BaZnO2 (barium zincate) in P3121, manganese incorporated on the zinc sublattice by r²SCAN with HSE06 band edges -> E_ZPL (hole capture, initial charge 0) 2.18 eV
C30H24Mo4N6Ni2O14 in P-1 by r²SCAN+rVV10 shifted to the HSE06 gap -> 589 nm refractive index for polarization 13° off the c-axis 1.80, RI at 589 nm (vibration direction 27° from a) 2.02, real part of the refractive index at 589 nm with the electric field 42° off the b axis 2.09
Rh2P/GaN (10-10) Schottky contact by r²SCAN with HSE06 band edges (remark: this method failed its lab check) -> electron Schottky barrier 1.10 eV, hole Schottky barrier 2.05 eV
W46Al28Mo26 glass by DFT (r2SCAN) (remark: a learned potential made the glass) -> density 12.287 g/cm³, average coordination number 12.617, mean bond length 2.835 Å, formation energy 0.173 eV/atom
NaCo2As3O10 in P-1 by hybrid DFT (HSE06) -> calculated smallest direct band-gap energy Eg,dir 3.51 eV
Cu3NiCl8 in C2/m by hybrid DFT (HSE06) -> largest magnitude of the magnetisation integrated over one Ni-centred atomic sphere 1.68 Bohr magnetons, largest magnitude of the magnetisation integrated over one Cu-centred atomic sphere 0.67 Bohr magnetons, largest magnitude of the magnetisation integrated over one Cl-centred atomic sphere 0.18 Bohr magnetons
In2AuAg in Fm-3m by HSEsol (remark: doubtful) -> average Fermi velocity 13.67 10⁵ m/s
AgCuS (silver copper sulfide) in Pnma by DFT (r2SCAN) -> conduction-band effective mass along a 0.80 m_e, conduction-band effective mass along c 1.3 m_e, effective electron mass in the b direction 1.4 m_e
Zr5Al in P-62m by DFT (r2SCAN) -> CIE 1976 lightness 82, color coordinate a* 2, yellowness (b*) 3, metric chroma C*ab 4
Ca6Bi2AsP in P21/c, carbon incorporated on the bismuth sublattice by r²SCAN+rVV10 with HSE06 band edges -> triple donor level (2+/3+) above Ev 0.02 eV, triple donor level (2+/3+) below Ec 1.35 eV, acceptor ionization energy (-/0) 0.78 eV, acceptor level (-/0) below Ec 0.59 eV
Sc3Hf5N8 in R-3m by DFT (r2SCAN) -> V/N 11.5 Å3/atom
Nb14WPt in Cmmm, molybdenum incorporated on the niobium sublattice (site 3 of 6), 1 of 28 replaced by DFT (PBEsol) -> ΔE_sub -0.19 eV
AgAsTeO6 in P-31c, electrons by HSE06 + SOC -> Seebeck coefficient S at T = 900 K and doping concentration 1e+18 cm⁻³ -510 μV K⁻¹, Seebeck coefficient S at T = 900 K and doping concentration 1e+19 cm⁻³ -314 μV K⁻¹, Seebeck coefficient S at T = 900 K and doping concentration 1e+20 cm⁻³ -138 μV K⁻¹
CsNa2InBr6 in R3 by r²SCAN+rVV10 shifted to the HSE06 gap -> direct absorption onset at α = 1 μm⁻¹ 3.82 eV, calculated absorption threshold measured from the band-gap energy 0.06 eV, direct absorption onset at α = 10 μm⁻¹ 4.13 eV, optical absorption coefficient for vertical transitions at a wavelength of 589 nm 0.00 per μm, ideal solar cell efficiency for a 0.5 μm thick absorber with direct absorption only 0.2 %
MgNiO2 in P4/mmm, temperature: 300 by Boltzmann equation in PET-OMat, on a structure that the potential relaxed and DFT didn't (remark: without scattering by spins) -> BTE-calculated LTC along the b axis at 300 K using a machine-learning force field (MLFF) 34.07 W/m-K, phonon thermal conductivity along the c axis at 300 K from the BTE with an ML potential 30.92 W/m-K
defect chalcopyrite zinc aluminum selenide, (110) facet, top layer a half layer of AlSe2, then ZnAlSe2, from the bulk band edges by DFT (r2SCAN) -> surface ionization potential 6.88 eV